the lanthanum gallium telluride La5Ga2Te2 (Cmce, orthorhombic) was studied in r2SCAN+rVV10, where its cell volume V equals 1124 Å³ and its number of atoms in the cell equals 36.
Within AM05, the zirconium niobium nitride Zr2NbN3 (P-3m1, trigonal) is found to have a cell volume V of 68.25 Å³ and a number of atoms in the cell of 6.
the hafnium titanium nitride Hf2Ti3N5 (R-3m, rhombohedral) was studied in r2SCAN, where its cell volume V (hexagonal axes) equals 311.7 Å³, its number of formula units Z equals 3 and its volume per atom equals 10.39 Å³.
Within PBEsol, BaGeO6Os (P312, trigonal) is found to have a cell volume V of 129.5 Å³ and a number of atoms in the cell of 9.
MgAu2ZnGa intermetallic (P3m1, trigonal) was studied in PBEsol, where its cell volume V (5 atoms) equals 90.16 Å³.
P2Se12Sr4Y2 (P21, monoclinic) was studied in r2SCAN, where its cell volume V equals 2438 Å³ and its number of atoms in the cell equals 80.
the potassium tantalum arsenide KTaAs2 (I-42d, tetragonal) was studied in PBEsol, where its cell volume V (16 atoms) equals 532.1 Å³ and its volume per atom equals 33.26 Å³.
Within r2SCAN+SOC, ScRhAgAu intermetallic (Pmmm, orthorhombic) is found to have a cell volume V of 65.94 Å³ and a number of formula units Z of 1.
Within r2SCAN+rVV10, the gold aluminum oxide AuAlO2 (Pna21, orthorhombic) is found to have a cell volume V (Z = 4) of 217.0 Å³.
Within MACE-MPA-0 (machine-learned potential), Ga4Bi2AsSb (P3m1) is found to have a cell volume V of 238.8 Å³, a number of atoms in the cell of 8 and a volume per atom of 29.85 Å³.
the magnesium neptunium titanium oxide MgNpTiO6 (P42nm, tetragonal) was studied in r2SCAN, where its cell volume V equals 211.1 Å³ and its number of formula units Z equals 2.
the thorium iridium boride ThIr3B2 (P6/mmm, hexagonal) was studied in r2SCAN, where its cell volume V (Z = 1) equals 83.58 Å³.
Fe2La4OsRhSi8 (Cm, monoclinic) was studied in MACE-MPA-0 (machine-learned potential), where its cell volume V (Z = 2) equals 599.6 Å³.
Within PET-MAD-S 1.6 (machine-learned potential), Hf5RhSb2 (I4/mcm) is found to have a cell volume V (32 atoms) of 660.0 Å³.
Co2Se4Si (I-4, tetragonal) was studied in r2SCAN+rVV10, where its cell volume V (Z = 2) equals 307.9 Å³ and its volume per atom equals 21.99 Å³.
L12 Ag3Mg was studied in CHGNet 0.3.0 (machine-learned potential), where its cell volume V equals 72.54 Å³ and its number of atoms in the cell equals 4.